Task: estimate the rev-vdW-DF2 result for GaAlAsSb (space group Pmm2, no. 25).
Answer: volume of the unit cell 107.3 Å³ and number of formula units Z 1

Q: What does r2SCANh give for LiSO3Cl (lithium chlorosulfonate) (space group C2/m, no. 12)?
A: The volume of the unit cell is 412.3 Å³, the number of formula units Z is 4 and the volume per atom is 17.18 Å³.